First-principles data

| formula | space group | functional | result |
|---|---|---|---|
| CsKBa2I6 | R3 | r2SCAN+rVV10 | cell volume (hexagonal axes) 1608 Å³; number of atoms in the cell 30 |
| HgZnS2 | R3m | PET-OMAD-S (machine-learned potential) | cell volume V (hexagonal axes) 265.1 Å³; number of atoms in the cell 12 |